Simulation summary

alpha-silver gallium oxide (space group #166); r2SCAN meta-GGA; net moment: 0.00 μB/formula unit
orthorhombic NaAsS2 (space group #43); DFT (PBEsol); net moment per formula unit: 0.00 μB
monoclinic Ti6Ni2N (space group #12); r2SCAN meta-GGA; total spin moment: 0.00 μB/formula unit
triclinic Ni13OsZn6Ga4 (space group #1); r2SCAN meta-GGA; magnetic moment per formula unit: 0.00 μB
NiAs-type chromium monotelluride; DFT-LDA; total spin moment per formula unit: 3.31 μB
MgGaCrO4 (space group P4122); r²SCAN+U; magnetic moment: 0.00 μB per formula unit
rhombohedral AgBi2Te4 (space group #166); DFT-LDA; magnetic moment per formula unit: 0.00 μB
hexagonal tungsten(VI) oxide (space group #173); DFT-LDA; total spin moment per formula unit: 0.00 μB